{"formula": "trigonal Pt3Se6TaTe2", "sg": "P3m1, trigonal", "case": "vanadium substitutional on platinum (site 1 of 3), 1 in 9", "xc": "BEEF-vdW", "remark": "doubtful: it relaxed to a cell whose proportions differ from the given one's by over 8%", "density of states within about 0.4 eV of the Fermi level [states/eV per atom]": 0.452, "spin polarisation near the Fermi level [%]": 21.03, "net spin moment of the cell [μB]": 1.32, "largest spin moment on one atom [μB]": 1.559}
{"formula": "tetragonal AgGaSn2", "sg": "P4/mmm, tetragonal", "case": "germanium substitutional on tin (GeSn), 25% Ge", "xc": "HSE06", "density of states within about 0.4 eV of the Fermi level [states/eV per atom]": 0.315}
{"formula": "VCrB2", "sg": "Amm2", "case": "neutral V vacancy, 28-atom cell", "xc": "PBEsol", "density of states within about 0.4 eV of the Fermi level [states/eV per atom]": 0.432}
{"formula": "triclinic Al2Au5", "sg": "P-1, triclinic", "case": "tin substitutional on aluminum (SnAl), 1 in 8", "xc": "HSE06", "density of states within about 0.4 eV of the Fermi level [states/eV per atom]": 0.218}